Simulation summary

[r2SCAN with HSE06 band edges] Fr3Lu(PO4)2 (P-3m1), N on O's site, site 6i at 0.19 0.81 0.64: transition level ε(0/+1) measured from the VBM = 1.51 eV, transition level ε(0/+1) measured down from the CBM = 4.58 eV, transition level ε(-1/0) measured from the VBM = 2.77 eV, transition level ε(-1/0) measured down from the CBM = 3.31 eV
[HSE06 hybrid DFT] diamond (C), Mg substitutional adjacent to an As substitutional: transition level ε(0/+1) measured from the VBM = 2.38 eV, transition level ε(0/+1) measured down from the CBM = 2.92 eV, transition level ε(-1/0) measured from the VBM = 3.24 eV, transition level ε(-1/0) measured down from the CBM = 2.06 eV
[r2SCAN+rVV10 with HSE06 band edges] monoclinic GeSeS (P2_1/c), S monovacancy: transition level ε(0/+2) measured from the VBM = 0.30 eV, transition level ε(0/+2) measured down from the CBM = 2.31 eV, transition level ε(-1/0) measured from the VBM = 1.96 eV, transition level ε(-1/0) measured down from the CBM = 0.65 eV, transition level ε(-2/-1) measured from the VBM = 2.19 eV, transition level ε(-2/-1) measured down from the CBM = 0.42 eV
[HSE06 hybrid DFT] monoclinic CaLaAgTe3 (P2_1/m), Y at the Ca position: transition level ε(0/+1) measured from the VBM = 1.23 eV, transition level ε(0/+1) measured down from the CBM = 0.03 eV
[HSE06 hybrid DFT] monoclinic In3GaN4 (Cm), interstitial H atom: transition level ε(0/+1) measured from the VBM = 1.02 eV, transition level ε(0/+1) measured down from the CBM = 0.00 eV
[r2SCAN+rVV10 with HSE06 band edges] monoclinic Sr5P8 (C2/m), O at the P position, site 4i at 0.29 0 0.74: transition level ε(-1/+1) measured from the VBM = 1.20 eV, transition level ε(-1/+1) measured down from the CBM = 0.67 eV
[HSE06 hybrid DFT] orthorhombic Cs2RbInP2 (Ibam), C at the P position: transition level ε(+1/+2) measured from the VBM = 0.39 eV, transition level ε(+1/+2) measured down from the CBM = 1.16 eV, transition level ε(0/+1) measured from the VBM = 0.84 eV, transition level ε(0/+1) measured down from the CBM = 0.72 eV
[r2SCAN meta-GGA] zinc-blende SiGe (F-43m), interstitial H atom adjacent to P at the Si position, an ordered alloy (remark: P_Si–H_i(+2) can rearrange into a lower defect): transition level ε(0/+2) measured from the VBM = -0.09 eV
[DD-RSH-CAM] monoclinic AlNbO4, Mg at the Al position (remark: further charges may be stable): transition level ε(-1/0) measured from the VBM = 2.57 eV, transition level ε(-1/0) measured down from the CBM = 3.66 eV
[r2SCAN+rVV10 with HSE06 band edges] rhombohedral InAlSb2 (R3m), Si at the Al position: transition level ε(0/+1) measured from the VBM = 0.99 eV, transition level ε(0/+1) measured down from the CBM = 0.17 eV
[HSE06 hybrid DFT] amorphous Ta28.57O71.43, Ga at the Ta position, mean over sites (remark: this method failed its lab check; a learned potential made the glass; the carrier often lies away from the defect): transition level ε(-3/-2) measured from the VBM = 4.72 eV, transition level ε(-3/-2) measured down from the CBM = 0.17 eV, transition level ε(-4/-2) measured from the VBM = 4.70 eV, transition level ε(-4/-2) measured down from the CBM = 0.18 eV
[PBE0] alpha-quartz SiO2, Mg at the Si position adjacent to C at the O position: transition level ε(-1/0) measured from the VBM = 5.55 eV, transition level ε(-2/-1) measured from the VBM = 5.99 eV